At the r²SCAN+U level, BaVO3 (Cm) shows a net moment of 0.20 μB/atom.
At the r²SCAN level, BaPdNpO6 (P-31c) shows a net moment of 0.11 μB/atom.
At the r²SCAN+rVV10 level, AlGe2As (I-42d) shows a net moment of 0.00 μB/atom.
According to r²SCAN, the hafnium tungsten oxide HfW2O8 (P2) has a net moment of 0.00 μB/atom.
At the r²SCAN+rVV10 level, SrHgSn intermetallic (P6_3mc) shows a net moment of 0.00 μB/atom.
According to r²SCAN+U+rVV10, the rubidium iron bromide RbFeBr3 (C2/c) has a net moment of 0.00 μB/atom.
According to r²SCAN, the strontium chromium sulfide SrCr6S8 (R-3) has a net moment of 0.00 μB/atom.
At the r²SCAN+rVV10 level, K2ZnSiTe4 (I-42m) shows a net moment of 0.00 μB/atom.
According to r²SCAN, CuAuAl4 (P4/mmm) has a net moment of 0.00 μB/atom.
According to HSE06, the sodium vanadium oxide NaV3O7 (P1) has a net moment of 0.00 μB/atom.
At the r²SCAN level, the copper hafnium fluoride CuHfF6 (C2/m) shows a net moment of 0.00 μB/atom.
At the r²SCAN level, barite (BaSO4) shows a net moment of 0.00 μB/atom.
According to RS-DDH, KTlMnSnI6 (R3) (on the lattice of TlAgMnSnI6) has a net moment of 0.50 μB/atom.
At the PBEsol level, BaSrMnWO6 (F-43m) shows a net moment of 0.47 μB/atom.
At the r²SCAN+rVV10 level, the scandium titanium nitride ScTi2N (Cmmm) shows a net moment of 0.00 μB/atom.
At the r²SCAN level, TiSTe (P-6m2) shows a net moment of 0.02 μB/atom.
At the r²SCAN+D3(BJ) level, RuNO2F6 (Cmmm) shows a net moment of 0.30 μB/atom.
At the r²SCAN level, MnAu8In2 intermetallic (C2/m) shows a net moment of 0.00 μB/atom.
At the HSE06 level, Sr3HfMn2O9 (P-3m1) shows a net moment of 0.00 μB/atom.
At the PBEsol level, Pr2O2S (P-3m1) (+1.5% (11-20) biaxial strain) shows a net moment of 0.80 μB/atom.
At the r²SCAN level, Be4Si2PN7 (C2) shows a net moment of 0.00 μB/atom.
According to r²SCAN, Zr4CoSn (P4/mcc) has a net moment of 0.00 μB/atom.
According to PBEsol, the manganese telluride MnTe (F-43m) (+1.5% (111) biaxial strain, out-of-plane dimension fixed) has a net moment of 2.46 μB/atom.
According to r²SCAN, W2Co3P (P63/mmc) has a net moment of 0.00 μB/atom.